Na(100) (Im$\bar{3}$m) on CaO(100) (Fm$\bar{3}$m) by r2SCAN+rVV10 => shortest interatomic distance across the interface 2.43 Å, interfacial dipole 1.17 eV
YPdGe$_2$ (P2$_1$/m, monoclinic) by optPBE-vdW (remark: doubtful: it includes the strain energy of another functional's geometry) => enthalpy of formation -0.7 eV atom⁻¹